Simulation summary

We ran SCAN+rVV10 on ZrNb3C4 (Pm-3m) and found that its volume of the unit cell is 92.41 Å³ and its number of formula units Z is 1. When Hf2HgC (P63/mmc) is calculated with r2SCAN+rVV10, the cell volume (Z = 2) is 136.2 Å³ and the volume per atom is 17.02 Å³. When In2Al2AsSb3 (R3m) is calculated with HSE, the unit cell volume (hexagonal axes) is 730.1 Å³, the number of formula units Z is 3 and the volume per atom is 30.42 Å³. When trisodium antimonate (P2/c) is calculated with r²SCAN, the unit cell volume is 193.4 Å³ and the number of formula units Z is 2. When Mg4ZnSe5 (I4/m) is calculated with PBEsol0, the unit-cell volume is 391.6 Å³ and the number of formula units Z is 2. When Ta6Zn2GaAl3 (C2) is calculated with r²SCAN, the unit cell volume is 390.0 Å³, the number of formula units Z is 2 and the volume per atom is 16.25 Å³. We ran r2SCAN+D3(BJ) on bismuth sesquioxide (P-3m1) and found that its unit cell volume is 75.73 Å³ and its number of formula units Z is 1. When ordered Hf0.5Ti0.5F4 (Amm2) is calculated with rev-vdW-DF2, the volume of the conventional unit cell is 255.0 Å³ and the number of atoms in the cell is 20. When TlAuS2 (Pmna) is calculated with r²SCAN, the cell volume V is 406.6 Å³ and the number of formula units Z is 4. When AgInBi (Immm) is calculated with r²SCAN, the conventional cell volume (Z = 4) is 300.1 Å³. We ran optB88-vdW on tetragonal thallium indium telluride and found that its unit cell volume is 553.6 Å³, its number of formula units Z is 4 and its volume per atom is 34.60 Å³. We ran r2SCAN+rVV10 on CsCuZrTeS2 (Cmcm) and found that its volume of the unit cell is 664.3 Å³, its number of formula units Z is 4 and its volume per atom is 27.68 Å³. When M'-type yttrium orthotantalate is calculated with r2SCANh, the cell volume V is 146.4 Å³ and the number of formula units Z is 2. When NaCaLaCl6 (P312) is calculated with GGA-PBEsol, the cell volume V (9 atoms) is 252.0 Å³. When Cu2Al2SSe3 (P1) is calculated with PET-OMat-S+D3(BJ) (machine-learned potential), the conventional cell volume is 326.5 Å³, the number of atoms in the cell is 16 and the volume per atom is 20.41 Å³. When Cd4SSe2Te (C2/m) is calculated with PET-OMAD-S (machine-learned potential), the unit cell volume is 366.4 Å³ and the number of atoms in the cell is 16. We ran r²SCAN on fergusonite lanthanum orthoniobate (C2/c) and found that its unit cell volume (24 atoms) is 335.8 Å³. We ran vdW-DF-cx on hafnium tritelluride (P21/m) and found that its unit-cell volume is 224.2 Å³ and its number of atoms in the cell is 8. When RhNiP (P-62m) is calculated with MACE-MPA-0 (machine-learned potential), the unit cell volume is 108.8 Å³ and the number of formula units Z is 3. We ran r²SCAN on V5Ru6As (Immm) and found that its conventional cell volume (24 atoms) is 322.8 Å³. We ran PBE+D3(BJ) on SnCuO2 (P4mm) and found that its unit cell volume (Z = 1) is 61.02 Å³. When Zn8NiSc15O32 (C2/m) is calculated with HSE, the unit cell volume is 1317 Å³ and the number of atoms in the cell is 112. We ran r²SCAN on cubic boron monoarsenide (F-43m) and found that its cell volume V is 109.5 Å³, its number of formula units Z is 4 and its volume per atom is 13.69 Å³. When ZrIrSn (P-62c) is calculated with r2SCAN+rVV10, the unit cell volume is 342.5 Å³ and the number of formula units Z is 6.